Simulation summary

diamond-cubic C, In_{i} migration, singly positive
functional: RPA+ on HSE06's orbitals
remark: In r2SCAN a form with the displaced host atom further from the guest, or the host further rearranged, lies up to 0.6 eV below the lowest compact form; At the highest saddle the closed shell isn't the lowest electronic state; If the spin changes on the way, to 2 unpaired electrons, the barrier in r2SCAN could be as low as 4.68 eV; If the spin changes on the way, to 2 unpaired electrons, the barrier in HSE06 could be as low as 4.81 eV; r2SCAN's value in the smaller cell, where this and the later corrections are taken, differs from the larger cell's by 0.28 eV; HSE06's own value at that k-point differs by 0.52 eV from that with the cell's usual sampling, so the defect's levels disperse or its state differs
Em (3D): 4.88 eV

BeH4O4P2 (space group No. 92), gallium on the beryllium site, in equilibrium with the phases into which the crystal would decompose
functional: r2SCAN+rVV10 with HSE06 band edges
formation energy (EF = Eg/2): 1.50 eV

Al12Fe7 (space group No. 2), (0 1 0) surface, top layer Al, then FeAl
functional: r2SCAN
work function Φ: 4.44 eV

Si0.125Ge0.875/ZnSe heterojunction, strained to Ge (110)
functional: HSE06 + spin-orbit coupling
barrier height for holes going from Si0.125Ge0.875 to ZnSe: 1.490 eV
calculated Eg(Si0.125Ge0.875): 0.767 eV
calculated Eg(ZnSe): 2.319 eV

CaAs2P (space group P-1)
functional: r2SCAN+rVV10
net spin moment: 0.00 μB/atom

Zr2Pd9Bi (space group P4/mmm)
functional: r2SCAN
real dielectric function ε1(633 nm): 13
imaginary part of the relative permittivity at 633 nm: 28

Al5GaP6 (space group No. 115)
functional: PBEsol
lowest optical-branch frequency at the BZ center (negative for an imaginary mode): 77.14 cm^-1
lattice thermal conductivity (κxx + κyy + κzz)/3 at 300 K: 41.79 W/m-K
lattice thermal conductivity κ⊥ (normal to c) at 300 K: 47.66 W/m-K
lattice thermal conductivity parallel to c (300 K): 30.04 W/m-K
orientation-averaged phonon thermal conductivity at 300 K for isotopically pure material: 42.26 W/m-K

Ba5In2Sb6 (space group No. 55)
functional: r2SCAN+rVV10
modulus of rigidity: 21.8 GPa
tensile modulus: 53.9 GPa
lateral contraction ratio ν: 0.24
ρ: 5.53 g/cm³
bulk modulus of elasticity: 34.0 GPa
universal elastic anisotropy index: 0.06
expt.: density = 5.59 g/cm³ (orthorhombic, calculated from lattice parameters)

F8HfSi (space group No. 62)
functional: r2SCAN+rVV10
net spin moment: 0.00 μB/atom

Cr3GaNa4O8 (space group No. 166)
functional: r2SCAN+U
average Bader charge of Na: 0.86 e
average Bader charge of Ga: 1.94 e
average Bader charge of Cr: 1.82 e
average Bader charge of O: -1.36 e

Ta3AlC2(0001)/GaP(110)
functional: r2SCAN+rVV10
remark: this method failed a lab check: work of separation
ideal work of separation (W_sep): 3.39 J/m^2

BeS2Zn (space group No. 115), +1.5% uniaxial strain along [001]
functional: HSE06
calculated minimum direct band gap: 4.264 eV

Am2Ca4Cl4Cu3O8 (space group No. 139)
functional: r2SCAN+U+rVV10
average volume per atom: 14.8 A^3/atom

CaMg3Zn3 (space group No. 11)
functional: r2SCAN
number of electrons in occupied 3d states per Zn atom: 10
normalized first moment of the occupied Zn 3d projected density of states about EF: -7.69 eV

RbMnF4·H2O (space group No. 15), (1 1 -1) surface, top layer H, then Rb
functional: r2SCAN+U
displacement of surface hydrogen atoms away from the middle of the slab: 0.10 angstrom

Ag7Sn (space group No. 225), +1% biaxial strain in the (111) plane
functional: GFN1-xTB (tight binding)
lowest optical-branch frequency at the BZ center (negative for an imaginary mode): 65.28 cm^-1

C14H19NO (space group Pc)
functional: r2SCAN+rVV10 shifted to the HSE06 gap
energy at which direct absorption first reaches 1 per micrometre: 5.28 eV
calculated excess of the optical onset over the energy gap: 0.13 eV
energy at which direct absorption first reaches 10 per micrometre: 5.55 eV
direct optical absorption coefficient α at λ = 589 nm: 0.00 per μm
photovoltaic efficiency limit of a 0.5 μm film from direct optical transitions: 0.0 %

GeP2 (space group No. 205), at 8 GPa
functional: HSE06
lowest optical-branch frequency at the BZ center (negative for an imaginary mode): 100.5 cm^-1

Bi3S6Sc (space group No. 148), electrons
functional: HSE06 + spin-orbit coupling
thermopower at 900 K for a doping level of 1e+18 cm⁻³: -698 μV/K
thermopower at 900 K for a doping level of 1e+19 cm⁻³: -500 μV/K
thermopower at 900 K for a doping level of 1e+20 cm⁻³: -301 μV/K
thermopower at 900 K for a doping level of 1e+21 cm⁻³: -100 μV/K

ordered TiGe0.25Si1.75 (space group No. 24), dilute P solute
functional: r2SCAN
remark: it replaces Ge; with a chemical potential of 0.0 eV for the replaced atom
impurity solution energy relative to its pure element: -0.81 eV

Sn2GeS5Se (space group P3m1)
functional: rVV10
lowest optical-branch frequency at the BZ center (negative for an imaginary mode): 22.05 cm^-1

AuInPd3 (space group No. 63)
functional: r2SCAN
color coordinate L*: 80
a* (CIELAB colour): 1
CIELAB b*: 5
C*ab: 5

amorphous Si50K30P11Na9 oxide
functional: r2SCAN with HSE06's shift
remark: a learned potential made the glass
calculated optical band gap Eg from the Tauc plot: 6.03 eV
refractive index at a wavelength of 633 nm: 1.488

Li2PuAt6 (space group P-31m)
functional: r2SCAN+rVV10
average Bader charge of Li: 0.90 e
average Bader charge of Pu: 1.69 e
average Bader charge of At: -0.58 e

AgMgF3 (space group R-3)
functional: HSE06
calculated band gap: 3.99 eV

C10H22Cl4Se2Sn (space group No. 15), at 0.5 GPa
functional: HSE06+D3
calculated minimum direct band gap: 4.004 eV

NaIrCl6 (space group C2/c)
functional: HSE06
calculated band gap: 1.04 eV

Hf4In5Zn2 (space group No. 10)
functional: r2SCAN+SOC
remark: doubtful: it includes the strain energy of another functional's geometry
enthalpy of formation: -0.26 eV atom⁻¹

Sr2BiNbO6 (space group C2/m), on the lattice of Ba2BiNbO6
functional: DD-RSH-CAM
calculated band gap: 3.74 eV

CoPdTiZr (space group No. 99), (1 1 0) surface, 6.3 Å film
functional: HISS
remark: doubtful: it includes the strain energy of another functional's geometry
specific surface energy: 1.77 J/m^2

CeNi2Sn2 (space group No. 129)
functional: r2SCAN
Drude plasma frequency: 3.29 eV
rms band velocity at the Fermi level: 3.61 ×10⁵ m/s
ρ0 × λ: 17.7 ×10⁻¹⁶ Ω m²
lowest free-carrier plasma energy: 3.08 eV
ωp,max: 3.38 eV
product of resistivity and electron mean free path along the most favourable axis: 16.7 ×10⁻¹⁶ Ω m²

TiZnZr4 (space group No. 65)
functional: MACE-MPA-0 (machine-learned potential)
enthalpy of formation: -0.05 eV atom⁻¹